First-principles data

Crystal & Symmetry & Method & Remark & Result \\
\hline
KCaMnCl6 & C2/c & r2SCAN+U+rVV10 & - & unit cell volume 1013 Å³; number of formula units Z 4 \\
LaY7O12 & C2/c & HSE06 & - & unit cell volume (Z = 4) 1218 Å³ \\
Cd2Hg2ZnS5 & Imm2 & MS-PBEl & doubtful: the cell isn't fully relaxed & unit cell volume 498.1 Å³; number of formula units Z 2 \\
MnFe & R-3m & PBEsol & - & unit cell volume (hexagonal axes, 6 atoms) 60.63 Å³ \\